Calculations on AgTlTe (Pnma) with r²SCAN+rVV10 yield an E_form of the lowest-energy stoichiometric antisite pair of 1.29 eV. With r²SCAN, we obtain for AlW2Sc2C2N (P63/mmc) an E_form of the lowest-energy stoichiometric antisite pair of 0.74 eV.